{"compound": "BaLaPd2Zn2", "space_group": "P-3m1", "method": "r2SCAN", "interband ε2 (3 eV)": 8.0, "interband ε2 (5 eV)": 3.6}
{"compound": "Sc2Pd3Si4", "space_group": "Cmce", "method": "r2SCAN", "interband ε2 (3 eV)": 13, "interband ε2 (5 eV)": 8.7}
{"compound": "Zr3Rh9Sn3Si2", "space_group": "P-62m", "method": "r2SCAN", "interband ε2 (0.5 eV)": 51, "interband ε2 (0.75 eV)": 38, "interband ε2 (1 eV)": 26, "interband ε2 (1.25 eV)": 21, "interband ε2 (1.5 eV)": 22, "interband ε2 (2 eV)": 18}
{"compound": "RuY4Ge8", "space_group": "Pmm2, No. 25", "method": "r2SCAN", "interband ε2 (3 eV)": 15, "interband ε2 (5 eV)": 9.6}
{"compound": "La4Te3S", "space_group": "Cmmm, No. 65", "method": "r2SCAN+rVV10", "interband ε2 (0.5 eV)": 67, "interband ε2 (0.75 eV)": 36, "interband ε2 (1 eV)": 19, "interband ε2 (1.25 eV)": 9.6, "interband ε2 (1.5 eV)": 5.5, "interband ε2 (2 eV)": 3.0}
{"compound": "Sc4YSe5", "space_group": "Immm, No. 71", "method": "r2SCAN", "interband ε2 (0.5 eV)": 7.6, "interband ε2 (0.75 eV)": 3.6, "interband ε2 (1 eV)": 2.7, "interband ε2 (1.25 eV)": 2.4, "interband ε2 (1.5 eV)": 2.4, "interband ε2 (2 eV)": 2.2}
{"compound": "Au4AgCu5", "space_group": "Pmmm, No. 47", "method": "r2SCAN", "interband ε2 (0.5 eV)": 36, "interband ε2 (0.75 eV)": 13, "interband ε2 (1 eV)": 5.4, "interband ε2 (1.25 eV)": 2.9, "interband ε2 (1.5 eV)": 1.9, "interband ε2 (2 eV)": 6.3}
{"compound": "GaCaSrGe", "space_group": "Amm2, No. 38", "method": "r2SCAN", "interband ε2 (0.5 eV)": 2.2, "interband ε2 (0.75 eV)": 4.7, "interband ε2 (1 eV)": 9.3, "interband ε2 (1.25 eV)": 8.7, "interband ε2 (1.5 eV)": 14, "interband ε2 (2 eV)": 18}
{"compound": "MgAg3Zn3", "space_group": "P63/m", "method": "r2SCAN", "interband ε2 (0.5 eV)": 66, "interband ε2 (0.75 eV)": 48, "interband ε2 (1 eV)": 67, "interband ε2 (1.25 eV)": 31, "interband ε2 (1.5 eV)": 17, "interband ε2 (2 eV)": 8.3}
{"compound": "SnGaCuRhLa", "space_group": "P4/nmm, No. 129", "method": "r2SCAN", "interband ε2 (0.5 eV)": 38, "interband ε2 (0.75 eV)": 35, "interband ε2 (1 eV)": 41, "interband ε2 (1.25 eV)": 29, "interband ε2 (1.5 eV)": 24, "interband ε2 (2 eV)": 19}
{"compound": "MgTb2", "space_group": "I4/mmm, No. 139", "method": "r2SCAN", "interband ε2 (0.5 eV)": 53, "interband ε2 (0.75 eV)": 45, "interband ε2 (1 eV)": 36, "interband ε2 (1.25 eV)": 27, "interband ε2 (1.5 eV)": 20, "interband ε2 (2 eV)": 20}
{"compound": "Ti2Pd2Au2InAl", "space_group": "P-4m2", "method": "r2SCAN", "interband ε2 (0.5 eV)": 42, "interband ε2 (0.75 eV)": 39, "interband ε2 (1 eV)": 35, "interband ε2 (1.25 eV)": 24, "interband ε2 (1.5 eV)": 17, "interband ε2 (2 eV)": 12}
{"compound": "GaPt2Ca2", "space_group": "Immm, No. 71", "method": "r2SCAN", "interband ε2 (0.5 eV)": 71, "interband ε2 (0.75 eV)": 42, "interband ε2 (1 eV)": 18, "interband ε2 (1.25 eV)": 13, "interband ε2 (1.5 eV)": 10, "interband ε2 (2 eV)": 7.5}
{"compound": "GaZnRh2", "space_group": "P4/mmm, No. 123", "method": "r2SCAN", "interband ε2 (3 eV)": 12, "interband ε2 (5 eV)": 4.3}
{"compound": "AlIr5Mg2Si2", "space_group": "P4/mbm, No. 127", "method": "r2SCAN", "interband ε2 (0.5 eV)": 67, "interband ε2 (0.75 eV)": 52, "interband ε2 (1 eV)": 38, "interband ε2 (1.25 eV)": 22, "interband ε2 (1.5 eV)": 16, "interband ε2 (2 eV)": 13}
{"compound": "PdBaGe2", "space_group": "Cmcm, No. 63", "method": "r2SCAN", "interband ε2 (0.5 eV)": 44, "interband ε2 (0.75 eV)": 31, "interband ε2 (1 eV)": 19, "interband ε2 (1.25 eV)": 16, "interband ε2 (1.5 eV)": 13, "interband ε2 (2 eV)": 11}
{"compound": "PtNiCaSi2", "space_group": "I-4m2, No. 119", "method": "r2SCAN", "interband ε2 (3 eV)": 11, "interband ε2 (5 eV)": 6.1}
{"compound": "Ga4In3AgSr2", "space_group": "P-4m2, No. 115", "method": "r2SCAN", "interband ε2 (0.5 eV)": 50, "interband ε2 (0.75 eV)": 27, "interband ε2 (1 eV)": 23, "interband ε2 (1.25 eV)": 23, "interband ε2 (1.5 eV)": 28, "interband ε2 (2 eV)": 23}
{"compound": "Sn3Ag4MgLa2", "space_group": "P-4m2, No. 115", "method": "r2SCAN", "interband ε2 (3 eV)": 13, "interband ε2 (5 eV)": 7.0}
{"compound": "Nb6Ni16Si7", "space_group": "Fm-3m", "method": "r2SCAN", "interband ε2 (0.5 eV)": 97, "interband ε2 (0.75 eV)": 59, "interband ε2 (1 eV)": 35, "interband ε2 (1.25 eV)": 29, "interband ε2 (1.5 eV)": 26, "interband ε2 (2 eV)": 27}
{"compound": "Ga2AuAgSr", "space_group": "Imm2, No. 44", "method": "r2SCAN", "interband ε2 (3 eV)": 7.2, "interband ε2 (5 eV)": 4.5}
{"compound": "Ag2HgGeTe4", "space_group": "I-42m", "method": "r2SCAN+rVV10", "interband ε2 (0.5 eV)": 4.5, "interband ε2 (0.75 eV)": 5.6, "interband ε2 (1 eV)": 8.5, "interband ε2 (1.25 eV)": 9.8, "interband ε2 (1.5 eV)": 8.7, "interband ε2 (2 eV)": 6.1}
{"compound": "Sn7Pd2Sr3", "space_group": "Cmmm, No. 65", "method": "r2SCAN", "interband ε2 (3 eV)": 13, "interband ε2 (5 eV)": 5.3}
{"compound": "Mg2HfZr", "space_group": "P4mm", "method": "r2SCAN", "interband ε2 (3 eV)": 16, "interband ε2 (5 eV)": 5.7}
{"compound": "Ga5IrU", "space_group": "P4/mmm, No. 123", "method": "r2SCAN", "interband ε2 (3 eV)": 17, "interband ε2 (5 eV)": 12}
{"compound": "RaTl3", "space_group": "P63/mmc", "method": "r2SCAN", "interband ε2 (0.5 eV)": 33, "interband ε2 (0.75 eV)": 45, "interband ε2 (1 eV)": 34, "interband ε2 (1.25 eV)": 25, "interband ε2 (1.5 eV)": 32, "interband ε2 (2 eV)": 20}
{"compound": "La6Ir2PtAu3", "space_group": "C2/m", "method": "r2SCAN", "interband ε2 (3 eV)": 11, "interband ε2 (5 eV)": 7.1}
{"compound": "Y3Pd3Ag2", "space_group": "P63/mcm", "method": "r2SCAN", "interband ε2 (3 eV)": 8.9, "interband ε2 (5 eV)": 5.0}
{"compound": "Ga5Mg6", "space_group": "C2/m, No. 12", "method": "r2SCAN", "interband ε2 (3 eV)": 9.4, "interband ε2 (5 eV)": 2.0}
{"compound": "TiV3Ga2C2", "space_group": "P3m1", "method": "r2SCAN", "interband ε2 (0.5 eV)": 48, "interband ε2 (0.75 eV)": 32, "interband ε2 (1 eV)": 29, "interband ε2 (1.25 eV)": 25, "interband ε2 (1.5 eV)": 21, "interband ε2 (2 eV)": 19}
{"compound": "IrBaGe2", "space_group": "Cmcm, No. 63", "method": "r2SCAN", "interband ε2 (3 eV)": 8.0, "interband ε2 (5 eV)": 7.4}
{"compound": "K2BaInAs2", "space_group": "Pmc21", "method": "r2SCAN+rVV10", "interband ε2 (0.5 eV)": 2.2, "interband ε2 (0.75 eV)": 2.1, "interband ε2 (1 eV)": 3.4, "interband ε2 (1.25 eV)": 6.0, "interband ε2 (1.5 eV)": 5.9, "interband ε2 (2 eV)": 6.0}